First-principles data

barium hafnium niobium oxide (Ba<sub>3</sub>HfNb<sub>2</sub>O<sub>9</sub>) (P4/mmm, tetragonal) by MACE-MPA-0 (machine-learned potential) → unit cell volume 217.8 Å³, number of atoms in the cell 15, volume per atom 14.52 Å³
thorium carbide (Th<sub>5</sub>C<sub>4</sub>) (R-3m, rhombohedral) by r2SCAN meta-GGA → cell volume (hexagonal axes, 27 atoms) 580.8 Å³, volume per atom 21.51 Å³
bismuth gallium tungsten sulfide (Bi<sub>8</sub>Ga<sub>16</sub>WS<sub>31</sub>) (P1, triclinic) by r²SCANh → volume of the unit cell (56 atoms) 1379 Å³, volume per atom 24.62 Å³
InScZnO4 (R3m) by GGA-PBEsol → volume of the conventional unit cell (hexagonal axes) 264.6 Å³, number of formula units Z 3
intermetallic BaAuSn<sub>2</sub> (C2/c, monoclinic) by r2SCAN meta-GGA → cell volume V 470.7 Å³, number of formula units Z 4
scandium lead tantalum oxide (ScPb<sub>2</sub>TaO<sub>6</sub>) (Pmm2, orthorhombic) by GGA-PBEsol → conventional cell volume (Z = 1) 135.9 Å³
indium selenide (In<sub>2</sub>Se<sub>5</sub>) (I4/m, tetragonal) by GGA-PBEsol → unit cell volume 372.3 Å³, number of atoms in the cell 14
francium rubidium europium fluoride (Fr<sub>2</sub>RbEuF<sub>6</sub>) (Fm-3m, cubic) by r2SCAN meta-GGA → cell volume (40 atoms) 942.4 Å³
zirconium oxide (Zr<sub>3</sub>O) (R32, rhombohedral) by DFT-LDA → unit cell volume (hexagonal axes, 48 atoms) 816.3 Å³
Si<sub>3</sub>N<sub>2</sub>P<sub>2</sub> (Pm, monoclinic) by MACE-MPA-0 (machine-learned potential) → unit cell volume (Z = 2) 196.0 Å³
lead calcium hafnium oxide (PbCaHf<sub>2</sub>O<sub>6</sub>) (P4/mmm, tetragonal) by GGA-PBEsol → unit cell volume 137.4 Å³, number of atoms in the cell 10
strontium niobium nitride (SrNbN<sub>2</sub>) (P4/nmm, tetragonal) by r2SCAN meta-GGA → unit-cell volume (Z = 2) 126.6 Å³
ScMoO3 (R3c) by r2SCAN meta-GGA → unit cell volume (hexagonal axes, 30 atoms) 351.0 Å³
manganese titanium fluoride (MnTiF<sub>6</sub>) (Fm-3m, cubic) by HSE06 hybrid DFT → conventional cell volume (Z = 4) 503.1 Å³
Lu2ScTaO7 (Ama2) by MACE-MPA-0 (machine-learned potential) → cell volume V 548.0 Å³, number of atoms in the cell 44
rock-salt TiC by GGA-PBE → unit cell volume (8 atoms) 81.42 Å³
intermetallic Rh<sub>2</sub>Zr<sub>3</sub>Cd (Fmmm, orthorhombic) by r2SCAN meta-GGA → unit cell volume (Z = 4) 513.6 Å³
BaSrPt<sub>2</sub>Ga<sub>2</sub>Sn<sub>4</sub> (Amm2, orthorhombic) by r²SCAN+rVV10 → cell volume 486.8 Å³, number of formula units Z 2
Zr<sub>3</sub>Ni<sub>3</sub>Ge<sub>2</sub>Si (P-62m, hexagonal) by GGA-PBEsol → volume of the unit cell 135.1 Å³, number of formula units Z 1, volume per atom 15.01 Å³
zirconium titanium oxide (Zr<sub>2</sub>TiO<sub>3</sub>) (P-62m, hexagonal) by r²SCAN+U → unit cell volume (Z = 2) 145.3 Å³
intermetallic ZrRuAu<sub>2</sub> (P4/mmm, tetragonal) by r²SCAN+SOC → volume of the unit cell 67.22 Å³, number of atoms in the cell 4, volume per atom 16.80 Å³
copper magnesium tin sulfide (Cu<sub>2</sub>MgSnS<sub>4</sub>) (I-42m, tetragonal) by r²SCAN+rVV10 → unit cell volume (Z = 2) 325.9 Å³
cesium bismuth telluride (CsBiTe<sub>2</sub>) (R3m, rhombohedral) by GGA-PBEsol → volume of the unit cell (hexagonal axes) 476.2 Å³, number of formula units Z 3
intermetallic Zr<sub>2</sub>Ag (I4/mmm, tetragonal) by HSE06+D3 → volume of the unit cell (Z = 2) 121.3 Å³